compound	symmetry	method	cohesive energy by AFQMC [eV per atom]	share of the cohesive energy that comes from correlation [%]
NaSi2N3	Cmc21	AFQMC on cohesion (with the RPA's size correction)	5.414	38